La₂Pt₄ZnSb₃ [P4̄m2] by DFT (r2SCAN) -> N(EF) 0.43 per eV per atom
P42/mnm MoO2(100) on Pnma CaZrO3(001) by r2SCAN+rVV10 -> closest atomic contact across the interface 1.81 Å, potential step due to the interface dipole 2.00 eV
Ca₂Mg₂AsSe₂Cl [Imm2] by DFT-PBEsol -> ΔEf -1.48 eV atom⁻¹
Ca₂YCu₂ [P4/mbm] by DFT (r2SCAN) (remark: metallic, and in good metals electrons carry most of the heat) -> bulk/shear modulus ratio 2.14, longitudinal elastic wave velocity (vl) 4.28 km s⁻¹, shear wave velocity 2.29 km s⁻¹, average acoustic velocity 2.56 km s⁻¹, Debye temp. 261 K, lower limit of lattice thermal conductivity 0.58 W/(m K)
erbium(III) chloride (ErCl₃) [I4/m] by r2SCAN+rVV10 -> volumetric mass density 3.50 g/cm3 [measured: ErCl3 (monoclinic, C2/m): density 3.77 g/cm³ (298 K, X-ray density)]
Ba₅Ag [C2/m] by DFT (r2SCAN) -> incompressibility 11 GPa
MgIn2SnAs4 [I-42m], In vacancy by r2SCAN+rVV10 with HSE06 band edges (remark: further charges may be stable) -> zero-phonon line (ZPL) for hole capture at q = -3 0.74 eV, E_rel (h⁺ capture at q = -3) 0.10 eV, emission peak energy for radiative hole capture in charge state -3 0.64 eV, free-to-bound emission linewidth at room temperature (hole capture in charge state -3) 0.17 eV
melt-quenched amorphous As₂₀In₁₈Se₆₂ by r2SCAN with HSE06's shift (remark: a learned potential made the glass) -> refractive index n at λ = 1550 nm 2.918
rock salt yttrium mononitride, +3.6% shear strain between [001] and [110] by DFT (LDA) -> theoretical band-gap energy 0.00 eV [measured: unstrained YN (Fm-3m): band gap 1.5 eV]
PbCu₂(SeO₃)₃ [P1̄] by DFT (r2SCAN) -> hull distance 0.0 meV per atom, crystal binding energy relative to isolated atoms 3.82 eV atom⁻¹, volumetric mass density 5.53 g/cm3, formation energy with SOC -0.878 eV atom⁻¹ [measured: density 5.61 g/cm³ (triclinic, single crystal, calculated from X-ray cell)]
Pm-3m KMnF3(100) on Fm-3m NaBr(100) by r2SCAN+rVV10 -> work of separation W_sep 0.688 J/m², closest atomic contact across the interface 2.54 Å, potential step due to the interface dipole -1.21 eV
Ba2RuH6 [Fm-3m], at 300 K by DFT (r2SCAN) -> frequency ω at which the normalized cumulative κL of 100 nm grains reaches 50% 68 cm⁻¹, frequency ω at which the normalized cumulative κL of 100 nm grains reaches 90% 112 cm⁻¹